VU$_2$Tl$_3$S$_6$ (space group C2/m) / DFT (r2SCAN) / calculated E$_g$ (direct): 0.15 eV / calculated fundamental gap including spin–orbit effects: 0.08 eV
TiCo$_3$S$_5$ (space group I$\bar{4}$) / r2SCAN+rVV10 (remark: the magnetic order is undecided) / max. atomic moment: 2.11 μB / magnetization: 0.00 T / abs((N_↑ − N_↓)/(N_↑ + N_↓)) at E$_F$: 0.00 %
kagome Bi$_5$Ti$_3$Cs / DFT (PBEsol) / polycrystalline shear modulus G: 16.0 GPa / isotropic Young's modulus: 40.2 GPa / isotropic Poisson's ratio: 0.257 / C$_{11}$: 89.4 GPa / C$_{12}$: 38.6 GPa / C$_{13}$: 12.8 GPa
Pd$_6$Ca$_2$GeB (space group R$\bar{3}$m) / DFT (r2SCAN) / worst-axis ρ$_{0λ}$: 24.9 ×10⁻¹⁶ Ω m²